Crystal & Space group & System & Method & Result \\
\hline
AgMg$_{2}$GeTe$_{4}$ & I$\bar{4}$2m & - & r2SCAN+rVV10 & energy above hull 96 meV/atom; cohesive energy 3.07 eV/atom; states at Fermi level 0.50 per eV per atom; unenhanced Sommerfeld coefficient 9.52 mJ/(mol K²); density 4.68 g/cm³; formation energy with spin-orbit coupling -0.450 eV/atom \\
titanium aluminum phosphide (Ti$_{6}$AlP$_{2}$) & P$\bar{6}$2m & - & DFT (r2SCAN) & energy above hull 89 meV/atom; cohesive energy 5.08 eV/atom; states at Fermi level 0.37 per eV per atom; unenhanced Sommerfeld coefficient 7.83 mJ/(mol K²); density 4.48 g/cm³ \\
Ba12Pd6Au & Im-3 & - & DFT (r2SCAN) & energy above hull 65 meV/atom; cohesive energy 3.20 eV/atom; states at Fermi level 0.48 per eV per atom; unenhanced Sommerfeld coefficient 21.5 mJ/(mol K²); density 5.53 g/cm³; formation energy with spin-orbit coupling -0.433 eV/atom \\
Hf2Co6B & - & (111) film, about 9 Å thick (on the ordered crystal's own axes), with Ir for the outermost Co & PBEsol+DMFT & electronic heat capacity coefficient γ 22.797 mJ/(mol K²) \\